Computed values

V3Mo2 in I4/mmm | GGA-PBEsol (remark: without LO-TO splitting) | ω_max(Γ): 296 1/cm
Cd4Sb2Te in I4/mmm | r²SCAN | mass per unit volume: 5.941 g cm⁻³ | nearest-neighbor distance averaged over all atoms: 2.762 angstrom | a-axis lattice constant: 5.653 angstrom | unit-cell parameter c: 14.36 angstrom | average of the 6 shortest interatomic distances from the Te site: 2.832 angstrom
NaC10NF14 in P-1 | r2SCAN+rVV10 | m_e* (8° from [100]): 0.79 m0 | effective electron mass at 20° to the c direction: 1.4 m0 | electron effective mass m* along a direction tilted 6° from the reciprocal axis b*: 1.8 m0
Sc6Ni8Rh8Si7 in Fm-3m | r²SCAN | mass per unit volume: 7.38 g cm⁻³ | formation energy ΔE_cp relative to the most competing phases: 0 meV/atom | cohesive energy: 5.65 eV per atom | N(E_F): 0.57 per eV per atom